Calculated properties

| Formula | Symmetry | Case | Functional | Result |
|---|---|---|---|---|
| Na4PuO4(OH)3·2H2O | P-1 | neutral H vacancy, site 2i at 0.43 0.15 0.15, H-rich | r2SCAN | unrelaxed E<sub>form</sub> 2.87 eV; change in total magnetization -1 Bohr magnetons |
| B3 zinc oxide | - | point defect V<sub>Zn</sub> (q = 0), in the zinc-rich limit | r2SCAN | unrelaxed E<sub>form</sub> 6.65 eV; change in total magnetization 1.8 Bohr magnetons |
| BaLa<sub>2</sub>MnS<sub>5</sub> | I4/mcm | point defect V<sub>Ba</sub> (q = 0), in the barium-rich limit | r2SCAN | unrelaxed E<sub>form</sub> 7.48 eV; change in total magnetization 0.0 Bohr magnetons |
| B<sub>6</sub>Fe<sub>3</sub>Y<sub>4</sub> | C2/m | point defect V<sub>B</sub> (q = 0), Wyckoff position 4h (0, 0.17, 0.5), in the B-rich limit | r2SCAN | unrelaxed E<sub>form</sub> 3.28 eV; change in total magnetization 0.0 Bohr magnetons |
| C<sub>3</sub>NTi<sub>4</sub> | R-3m | point defect V<sub>Ti</sub> (q = 0), Ti-rich growth conditions, 6c site at fractional coordinates (0, 0, 0.12) | r2SCAN | unrelaxed E<sub>form</sub> 7.26 eV; change in total magnetization 0.0 Bohr magnetons |
| ordered Sn<sub>0.5</sub>Ge<sub>0.5</sub> | F-43m | point defect V<sub>Ge</sub> (q = 0), in the germanium-rich limit | r2SCAN | unrelaxed E<sub>form</sub> 2.16 eV |
| As<sub>3</sub>Ni<sub>5</sub>Sr | Cmcm | point defect V<sub>Ni</sub> (q = 0), Wyckoff position 8f (0, 0.19, 0.57), in the Ni-rich limit | r2SCAN | unrelaxed E<sub>form</sub> 0.57 eV; change in total magnetization 0.0 Bohr magnetons |
| MnPZr | Pnma | point defect V<sub>Zr</sub> (q = 0), in the zirconium-rich limit | r2SCAN | unrelaxed E<sub>form</sub> 3.27 eV; change in total magnetization 2.9 Bohr magnetons |